{"formula": "bismuth orthosilicate (Bi₄Si₃O₁₂)", "sg": "I4̄3d", "xc": "r2SCAN with the gap of HSE06, with independent particles", "largest principal value of the long-wavelength refractive index n∞": 1.96, "E0 (Wemple-DiDomenico model) [eV]": 9.1}